First-principles data

At the r²SCAN level, orthorhombic Hf<sub>2</sub>Co<sub>3</sub>Cu<sub>4</sub> (No. 69) shows a plasma frequency ω<sub>p</sub> of 3.42 eV, a root-mean-square Fermi velocity of 3.24 ×10⁵ m/s, a ρλ of 15.3 ×10⁻¹⁶ Ω m², a smallest intraband plasma frequency of 3.14 eV, a maximum plasma energy ħω_p of 3.72 eV and a ρ<sub>0λ</sub> along the best axis of 13.6 ×10⁻¹⁶ Ω m².

At the r²SCAN level, the europium/InAlAs<sub>2</sub>(001) metal-semiconductor junction shows an areal energy density of the interface of -3.06 J/m².

According to r²SCAN, hexagonal YAgAs (No. 194) has a formation energy per atom of -0.77 eV per atom.

At the r2SCAN+SOC level, rhombohedral PtBr<sub>2</sub> (No. 166) shows an electronic band gap at the r2SCAN+SOC level of 1.45 eV.

According to r²SCAN, orthorhombic PtCu<sub>2</sub>Au (No. 65) has an electronic density of states N(E<sub>F</sub>) with SO coupling of 0.30 per eV per atom.

According to PBEsol+DMFT, cubic LiTiRhSn (No. 216) has a maximum dynamically screened moment of a d shell in the paramagnetic state of 0.016 μ_B and a largest instantaneous d-shell magnetic moment of 1.630 μ_B.

At the GAM level, monoclinic ordered SnS<sub>0.5</sub>Se<sub>0.125</sub>Te<sub>0.375</sub> (No. 12) shows a calculated bandgap energy of 0.25 eV.

According to r²SCAN, monoclinic Ag<sub>5</sub>SbS<sub>6</sub> (No. 12) has a L* (CIELAB colour) of 53, a color coordinate a* of 7, a CIE b* of -2 and a CIELAB chroma C* of 7.

At the DD-RSH-CAM level, orthorhombic Xe (No. 69) shows a calculated bandgap energy of 10.43 eV. In the lab, Xe (solid, Fm-3m) shows a band gap of 9.28 eV (exciton absorption spectrum).

At the r2SCAN+SOC level, conduction electrons in eitelite Na<sub>2</sub>Mg(CO<sub>3</sub>)<sub>2</sub> shows a S (900 K, doping 1e+18 cm⁻³) of -670 μV K⁻¹, a S (900 K, doping 1e+19 cm⁻³) of -472 μV K⁻¹, a S (900 K, doping 1e+20 cm⁻³) of -278 μV K⁻¹ and a S (900 K, doping 1e+21 cm⁻³) of -109 μV K⁻¹.

According to r²SCAN, monoclinic Mo<sub>4</sub>Rh<sub>8</sub>Co<sub>3</sub>Ni (No. 8) ((010)-plane biaxial strain: +1%) has a net magnetization of 0.29 μB/atom.

According to HSEsol, neutral interstitial B in cubic NbPdCu<sub>4</sub> (No. 216) (cell size N<sub>atoms</sub> = 24) has a density of states N(E) averaged over approximately E<sub>F</sub> ± 0.4 eV of 0.334 states/eV per atom.